DFT results

tetragonal titanium arsenide Ti₂As (I4/mmm) | PET-OMat-S (machine-learned potential) | cell volume: 192.8 Å³ | number of atoms in the cell: 12
Ba6SbP5 (P31m) | PET-OMat-S (machine-learned potential) | conventional cell volume (Z = 1): 428.1 Å³
SbAs (R3m) | GGA-PBEsol | cell volume (hexagonal axes): 150.2 Å³ | number of atoms in the cell: 6
rhombohedral indium copper oxide InCu₃O₂ (R3̄m) | GGA-PBEsol | unit cell volume (hexagonal axes, 18 atoms): 274.1 Å³ | volume per atom: 15.23 Å³
monoclinic copper manganese oxide Cu₂Mn₃O₈ (C2/m) | r2SCAN meta-GGA | unit cell volume (Z = 2): 260.0 Å³
orthorhombic Tl₂PO₃ (Pbca) | r2SCAN meta-GGA | cell volume (Z = 8): 902.4 Å³
Ta3VFe2 (P4/mmm) | r2SCAN meta-GGA | volume of the unit cell (Z = 1): 88.80 Å³
tetragonal LaCuOSe (lanthanum copper oxyselenide) (P4/nmm) | r²SCAN+rVV10 | volume of the conventional unit cell: 142.7 Å³ | number of atoms in the cell: 8